First-principles data

[GGA-PBEsol] CuAl3 (space group #139): cell volume (8 atoms) = 118.4 Å³
[r²SCAN] Cs2KNbF6 (space group #139): volume of the unit cell (20 atoms) = 397.2 Å³, volume per atom = 19.86 Å³
[r²SCAN] K3IrO4 (space group #139): unit-cell volume (Z = 2) = 280.8 Å³, volume per atom = 17.55 Å³
[GGA-PBEsol] PdPt2Al (space group #123): cell volume V (4 atoms) = 57.66 Å³
[r²SCAN] V3Re4N5 (space group #187): cell volume = 119.8 Å³, number of formula units Z = 1
[WC] CuCdZn4O6 (space group #146): unit cell volume (hexagonal axes) = 440.3 Å³, number of atoms in the cell = 36
[LDA] Sb3GaN4 (space group P3m1) (remark: doubtful: it relaxed to a cell whose proportions differ from the given one's by over 8%): conventional cell volume (Z = 1) = 140.1 Å³, volume per atom = 17.51 Å³
[vdW-DF-cx] Li4HCl2Br (space group P2/m): conventional cell volume (Z = 1) = 131.5 Å³, volume per atom = 16.43 Å³
[PET-MAD-S 1.6 (machine-learned potential)] Zr3NiO (space group #63): unit cell volume = 322.6 Å³, number of atoms in the cell = 20
[HSE] Pb10Mg2Te3Se6S3 (space group #139): cell volume (48 atoms) = 1391 Å³
[PET-OMAD-S (machine-learned potential)] tetragonal rutile vanadium(IV) oxide: conventional cell volume (Z = 2) = 57.01 Å³
[GGA-PBEsol] potassium hexabromoselenate(IV) (space group #225): volume of the conventional unit cell (36 atoms) = 1110 Å³
[GGA-PBEsol] MoTa2VC3 (space group #160): volume of the unit cell (hexagonal axes, 21 atoms) = 235.7 Å³
[HISS] bismuth antimonide (space group #160): volume of the conventional unit cell (hexagonal axes, Z = 3) = 201.9 Å³, volume per atom = 33.65 Å³
[PET-OMat-S (machine-learned potential)] Co2GeSi (space group #51): unit cell volume (8 atoms) = 97.70 Å³
[r²SCAN] K2TlBiF6 (space group R3): volume of the unit cell (hexagonal axes) = 606.9 Å³, number of atoms in the cell = 30
[SOGGA11] CdPdNiIn (space group #216): conventional cell volume (16 atoms) = 276.4 Å³, volume per atom = 17.28 Å³
[r²SCAN] V10Co (space group #12): cell volume (Z = 2) = 284.0 Å³
[HSE] GeSi4C5 (space group #82): conventional cell volume = 211.6 Å³, number of formula units Z = 2
[PBE+U] K3Ag2MnF9 (space group #123): unit cell volume (Z = 1) = 247.5 Å³, volume per atom = 16.50 Å³
[PET-OMat-S (machine-learned potential)] CdSnAsP (space group #5): conventional cell volume = 444.8 Å³, number of formula units Z = 4
[r²SCAN] PbMg4SeTe4 (space group #139): volume of the unit cell = 540.4 Å³, number of formula units Z = 2
[HSE] Cu3Ni3Sn2 (space group #69): cell volume = 427.2 Å³, number of formula units Z = 4, volume per atom = 13.35 Å³
[GGA-PBEsol] Sc17Zr18Mo (space group #149): cell volume V (Z = 1) = 810.0 Å³